Calculated properties

Within DFT-r2SCAN, SrSiF in R-3m (at 300 K) is found to have a cubic anharmonic force as a percentage of the harmonic force at classical thermal displacements of 19, a 4ph percentage of the scattering rate of heat-carrying modes of 6 and a coherences' conductivity κ$_{C}$ as a percentage of total lattice thermal conductivity of 1.
InP$_{4}$N$_{7}$ in Pmn2$_{1}$ (for T = 300 K) was studied in DFT-r2SCAN, where its cubic anharmonic force as a percentage of the harmonic force at classical thermal displacements equals 11, its 4ph percentage of the scattering rate of heat-carrying modes equals 9 and its coherences' conductivity κ$_{C}$ as a percentage of total lattice thermal conductivity equals 5.